With a model fitted to full electron-phonon transport (PBEsol, on bands fitted to HSE06's, with spin-orbit coupling), we obtain for tetragonal MgAl2Te4 [I-4] a maximum p-type power factor (direction-averaged, from a model fitted to full matrix elements) of 8.4 μW/(cm K²).